Simulation summary

Compound, Symmetry, Method, Remark, Result
BaSrZr2O6, R3, MACE-MPA-0 (machine-learned potential), -, "conventional cell volume (hexagonal axes, 30 atoms) 486.6 Å³"
Ag4HfMg, "Cmmm, orthorhombic", PET-OMAD-S (machine-learned potential), -, conventional cell volume 210.9 Å³; number of formula units Z 2; volume per atom 17.58 Å³
CsBe2BO3F2, "R32, rhombohedral", r2SCAN+rVV10, -, conventional cell volume (hexagonal axes) 359.6 Å³; number of formula units Z 3; volume per atom 13.32 Å³
Sn8Si17O32S18, "R-3m, rhombohedral", r2SCAN+rVV10, -, "conventional cell volume (hexagonal axes, 225 atoms) 3991 Å³"
stannite-type GaZn2CuS4, -, r2SCAN+rVV10, -, conventional cell volume 301.9 Å³; number of formula units Z 2
pseudobrookite-type Ti2MgO5, -, r2SCANh, -, conventional cell volume (Z = 4) 360.0 Å³; volume per atom 11.25 Å³
Ag3GeS3Cl, "Cmc2_1, orthorhombic", r2SCAN+rVV10, -, conventional cell volume (32 atoms) 707.5 Å³
ReWSe4, "P2_1/m, monoclinic", PBE+D3(BJ), -, conventional cell volume 242.5 Å³; number of atoms in the cell 12
SiGe5P8, "Pm, monoclinic", DFT-LDA, -, conventional cell volume 302.9 Å³; number of formula units Z 1
RuMn4W5, "P4/mmm, tetragonal", DFT (r2SCAN), -, conventional cell volume (Z = 1) 141.5 Å³
Ir2Y6O, "P2_1/c, monoclinic", DFT (r2SCAN), -, conventional cell volume 424.3 Å³; number of atoms in the cell 18; volume per atom 23.57 Å³
SnSTe, "I2_12_12_1, orthorhombic", DFT-LDA, doubtful: it relaxed to a cell whose proportions differ from the given one's by over 8%, conventional cell volume (Z = 4) 372.4 Å³; volume per atom 31.04 Å³
BAlSbAs, Cm, PET-MAD-S 1.6 (machine-learned potential), -, conventional cell volume 665.0 Å³; number of atoms in the cell 32
WSTe, Cm, PBE+D3(BJ), -, conventional cell volume 386.2 Å³; number of formula units Z 6
BeZn4HgTe6, "C222, orthorhombic", r2SCAN+rVV10, -, conventional cell volume 672.7 Å³; number of formula units Z 2
IrTaO4, "Cmmm, orthorhombic", DFT (r2SCAN), -, conventional cell volume (Z = 2) 135.4 Å³